DFT results

We ran r²SCAN0 on Tl<sub>3</sub>CuNb<sub>2</sub>Se<sub>12</sub> (space group P2<sub>1</sub>/c) and found that its formation energy per atom is -0.6 eV per atom.
When Ce2ZrS5 (space group Pnma) is calculated with DFT (r2SCAN), the formation energy per atom is -2.2 eV per atom.